DFT results

Compound	Space group	Theory	Result
CaMo3O(PO4)3	P21/m	r2SCAN+U	elastic constant (C11) 66.7 GPa; elastic constant (C12) 45.0 GPa; elastic constant (C13) 69.5 GPa; elastic constant (C22) 298 GPa; elastic constant (C23) 45.6 GPa; elastic constant (C33) 189 GPa
InAlVF6	P312	r2SCAN+U and HSE06	elastic constant (C11) 83.5 GPa; elastic constant (C12) 49.5 GPa; elastic constant (C13) 26.3 GPa; elastic constant (C33) 45.5 GPa; elastic constant (C44) 9.9 GPa; elastic constant (C15) 3.1 GPa